## AlAuTi (space group #216)
rev-vdW-DF2 results
computed E_gap: 0.79 eV

## NiAs-type VTe (space group P63/mmc)
r2SCAN+rVV10 results
computed E_gap: 0.48 eV

## SiGe (space group #115), +3% uniaxial strain along [100]
HSE12s results
computed E_gap: 0.66 eV
experiment: Si0.5Ge0.5 (alloy, amorphous): optical gap 1.45 eV (film, hydrogenated a-Si,Ge:H, about 50 at.% Ge, glow discharge, Tauc plot)

## CdHg2S3 (space group P1)
DFT-LDA results
computed E_gap: 0.73 eV